DFT results

| compound | space group | functional | total magnetic moment [μB per formula unit] |
|---|---|---|---|
| Bi5Fe2O12 (bismuth iron oxide) | #12 | r2SCAN | 0.00 |